Simulation summary

Cs$_2$ZnPb (No. 63)
functional: DFT-HSE06
volume: 46 Å³/atom

Lu$_2$MnSe$_4$ spinel, at 300 K
functional: r2SCAN+rVV10
50% quantile of the κ$_L$-weighted phonon frequency distribution for a 100 nm grain size: 40 1/cm
90% quantile of the κ$_L$-weighted phonon frequency distribution for a 100 nm grain size: 105 1/cm

Sc$_2$IrO$_6$ (No. 136), Mössbauer hyperfine parameters of 193Ir
functional: DFT-r2SCAN
Ir isomer shift relative to Ir metal: 0.81 mm/s

LaBiO$_4$ (No. 15), Bi$_{\mathrm{i}}$
functional: r2SCAN with HSE06 band edges
remark: further charges may be stable
(+1/+3) charge transition level above the VBM: 1.90 eV

Rb$_5$Cl$_2$F$_3$ (No. 12)
functional: r2SCAN+rVV10 shifted to the HSE06 gap
zero-frequency electronic refractive index: 1.50
clamped-ion dielectric permittivity ε(∞): 2.24
n at 589 nm: 1.51
long-wavelength Δn: 0.002
birefringence at 589 nm: 0.002
Abbe value: 63

AgRu (No. 123)
functional: DFT-PBEsol
near-Fermi-level density of states (DOS, window half-width ≈ 0.2 eV): 1.391 states/eV per atom
Fermi velocity averaged over the Fermi surface: 3.702 10⁵ m/s
maximum site-projected spin moment: 0.001 μ_B

SeS (No. 5)
functional: r2SCAN + spin-orbit coupling
thermoelectric power of the undoped crystal at 900 K: -276 uV/K

Ti$_4$PdSi (No. 124)
functional: DFT-r2SCAN
zz component of the Ti electric-field-gradient tensor in its principal axis system: 0.80 ×10²¹ V/m²
quadrupole asymmetry parameter for titanium: 0.31
modulus of the titanium nuclear quadrupole coupling e²Qq/h: 4.76 MHz
maximum titanium nuclear quadrupole resonance (NQR) frequency: 1.01 MHz
zz component of the Pd electric-field-gradient tensor in its principal axis system: -8.69 ×10²¹ V/m²
quadrupole asymmetry parameter for palladium: 0.00

BaY$_2$Si$_6$ (No. 191)
functional: DFT-r2SCAN
Ba 5d projected DOS at the Fermi level (states/eV per Ba atom): 0.33
Y 4d projected DOS at the Fermi level (states/eV per Y atom): 0.52
Si 3p projected DOS at the Fermi level (states/eV per Si atom): 0.32

petedunnite (CaZnSi$_2$O$_6$) (No. 15), N$_{\mathrm{O}}$, site 8f at 0.15 0.02 0.01
functional: r2SCAN with HSE06 band edges
(0/+1) charge transition level below the CBM: 5.77 eV
(-1/0) charge transition level above the VBM: 1.86 eV
(-1/0) charge transition level below the CBM: 4.31 eV

SrSi$_7$N$_{10}$ (No. 7), O$_{\mathrm{N}}$, site 2a at 0.2 0.16 0.33
functional: r2SCAN with HSE06 band edges
(-1/+1) charge transition level above the VBM: 3.93 eV
(-1/+1) charge transition level below the CBM: 1.40 eV

SrPb$_2$SnO (No. 123), on the lattice of Ba2SrSnO
functional: DFT-HSE06
remark: doubtful
near-Fermi-level density of states (DOS, window half-width ≈ 0.2 eV): 0.223 states/eV per atom